Computed values

[GGA-PBEsol] orthorhombic MgSnAsP (I212121, orthorhombic): wavenumber of the lowest-lying optical phonon at the Brillouin zone centre (negative if imaginary) = 68.47 cm^-1
[r²SCAN] Al3GaO4 (P1), +2.4% uniaxial strain along [001]: wavenumber of the lowest-lying optical phonon at the Brillouin zone centre (negative if imaginary) = 152.2 cm^-1, ε∞ (isotropic average) = 3.913, mean long-wavelength refractive index = 1.978
[GGA-PBEsol] tetragonal ScPtPdZn (I-4m2, tetragonal): wavenumber of the lowest-lying optical phonon at the Brillouin zone centre (negative if imaginary) = 107.2 cm^-1
[r²SCAN] tetragonal Ba3Lu2O7 (I4/mmm, tetragonal), 12 GPa: wavenumber of the lowest-lying optical phonon at the Brillouin zone centre (negative if imaginary) = 61.86 cm^-1
[GGA-PBEsol] monoclinic Ga3AlPN3 (Pm, monoclinic), -0.8% uniaxial strain parallel to [100]: wavenumber of the lowest-lying optical phonon at the Brillouin zone centre (negative if imaginary) = 89.31 cm^-1
[PET-OMat-S (machine-learned potential)] HfZr2Au (P4/mmm): wavenumber of the lowest-lying optical phonon at the Brillouin zone centre (negative if imaginary) = 72.14 cm^-1
[r²SCAN] orthorhombic CoPS (Pmn21, orthorhombic), uniaxial strain ∥ [100]: +2%, transverse dimensions constant: wavenumber of the lowest-lying optical phonon at the Brillouin zone centre (negative if imaginary) = 201.1 cm^-1
[r²SCAN] rhombohedral ZnSiN2 (R3m, rhombohedral), same cell size and shape as ZnGeN2: wavenumber of the lowest-lying optical phonon at the Brillouin zone centre (negative if imaginary) = 177.5 cm^-1
[r²SCAN] KIn2F7 (Cmmm): wavenumber of the lowest-lying optical phonon at the Brillouin zone centre (negative if imaginary) = 53.48 cm^-1, ε∞ (isotropic average) = 2.196, mean long-wavelength refractive index = 1.482
[HSE] Ti3Zn2Ga (P4/mmm), +1.5% biaxial strain in the (001) plane, other dimensions held: wavenumber of the lowest-lying optical phonon at the Brillouin zone centre (negative if imaginary) = 99.92 cm^-1
[GGA-PBEsol] rhombohedral Sn2Si7C (R3m, rhombohedral), (0001) plane strained biaxially by +1.5%: wavenumber of the lowest-lying optical phonon at the Brillouin zone centre (negative if imaginary) = 48.09 cm^-1
[PET-OMat-S (machine-learned potential)] cubic Ag3VTe4 (P-43m, cubic), (110) plane strained biaxially by +2%: wavenumber of the lowest-lying optical phonon at the Brillouin zone centre (negative if imaginary) = 30.97 cm^-1
[GGA-PBEsol] trigonal Al2BAs3 (P3m1, trigonal), 1.5 GPa: wavenumber of the lowest-lying optical phonon at the Brillouin zone centre (negative if imaginary) = 59.26 cm^-1, mean κ_lat (T = 300 K) = 31.11 W/m·K, κL perpendicular to c at room temperature = 33.61 W/m·K, κph ∥ c at room temperature = 26.09 W/m·K, average lattice thermal conductivity of the isotopically pure crystal at room temperature = 31.30 W/m·K
[optB88-vdW] tetragonal LiGaS2 (I-42d, tetragonal): wavenumber of the lowest-lying optical phonon at the Brillouin zone centre (negative if imaginary) = 131.1 cm^-1
[rVV10] monoclinic ZrSe3 (P21/m, monoclinic), (001) plane strained biaxially by +3%, remaining dimensions unchanged: wavenumber of the lowest-lying optical phonon at the Brillouin zone centre (negative if imaginary) = 42.01 cm^-1
[GGA-PBEsol] monoclinic Co2NiSi3P6 (C2, monoclinic): wavenumber of the lowest-lying optical phonon at the Brillouin zone centre (negative if imaginary) = 52.62 cm^-1
[PET-OMat-S (machine-learned potential)] orthorhombic ordered Ga0.5Al0.5Te (Pnma, orthorhombic): wavenumber of the lowest-lying optical phonon at the Brillouin zone centre (negative if imaginary) = 20.19 cm^-1, mean κ_lat (T = 300 K) = 0.700 W/m·K, average lattice thermal conductivity of the isotopically pure crystal at room temperature = 0.703 W/m·K
[HSE] orthorhombic Ru3Zn2Si (Cmmm, orthorhombic): wavenumber of the lowest-lying optical phonon at the Brillouin zone centre (negative if imaginary) = 54.44 cm^-1
[HSE12s] hexagonal MoAlB4 (P6/mmm, hexagonal): wavenumber of the lowest-lying optical phonon at the Brillouin zone centre (negative if imaginary) = 150.9 cm^-1
[optB88-vdW] cubic AuInGe (F-43m, cubic): wavenumber of the lowest-lying optical phonon at the Brillouin zone centre (negative if imaginary) = 37.33 cm^-1
[r²SCAN] trigonal TaSi2C3 (P3m1, trigonal), +1% uniaxial strain parallel to [0001]: wavenumber of the lowest-lying optical phonon at the Brillouin zone centre (negative if imaginary) = 97.50 cm^-1
[HSE] Sr2Ru2NiIrAs4 (C222), -3.6% biaxial strain in the (010) plane: wavenumber of the lowest-lying optical phonon at the Brillouin zone centre (negative if imaginary) = 21.65 cm^-1
[HSE] ZrIrLiAl (F-43m): wavenumber of the lowest-lying optical phonon at the Brillouin zone centre (negative if imaginary) = 143.3 cm^-1
[r²SCAN] wurtzite InAs (P63mc, hexagonal), -1.6% uniaxial strain parallel to [0001]: wavenumber of the lowest-lying optical phonon at the Brillouin zone centre (negative if imaginary) = 40.39 cm^-1